Q: What does PET-OMAD-S (machine-learned potential) give for Sc4AsSeS2 (Cmmm)?
A: The ΔE_mix vs. Cmmm Sc4AsSe3 and Cmmm Sc4AsS3 is 11.24 meV atom⁻¹.